ZrPdZn$_2$ in F$\bar{4}$3m, #216
functional: r²SCAN
interband part of Im ε(ω) at a photon energy of 3 eV: 11
interband part of Im ε(ω) at a photon energy of 5 eV: 15

Y3As2Bi in P-3m1, -1.6% biaxial strain in the (0001) plane
functional: HSE06
average DOS within approximately ±0.2 eV of the Fermi level: 0.163 states/eV per atom
strain energy: 4.604 meV per atom
avg. in-plane stress (+ = tension): -1.798 GPa

monoclinic Sr2ScRuO6 in C2/m
functional: HSE06
calculated bandgap: 2.04 eV

Sn$_3$AsTe$_2$ in I4/mmm, #139, (110) facet, 6.1-Å-thick slab
functional: LDA
remark: doubtful
average DOS within approximately ±0.2 eV of the Fermi level: 0.439 states/eV per atom

Co4Ir5 in Immm, (011) surface, ending in CoIr2 over Co2Ir
functional: r²SCAN
local moment on the cobalt atoms nearest the surface: 2.08 Bohr magnetons

I$\bar{4}$2d AgInSe$_2$ (103) grown on I$\bar{4}$2d AgInS$_2$ (103), coincidence cell 3
functional: r2SCAN+rVV10 with dielectric-dependent hybrid r2SCAN band edges
remark: not checked against measurements
valence band lineup (film measured from the substrate): 0.42 eV
conduction band lineup (film measured from the substrate): -0.29 eV

TiNbVZn in P4mm, #99
functional: r²SCAN
zinc electric field gradient (V$_{zz}$): -3.00 ×10²¹ V/m²
electric field gradient asymmetry η at the zinc nucleus: 0.00
magnitude of e²qQ/h at the Zn site: 8.84 MHz
highest NQR transition frequency for Zn: 2.65 MHz

L11 PtAg, (01$\bar{1}$2) facet
functional: r²SCAN
workfunction: 4.93 eV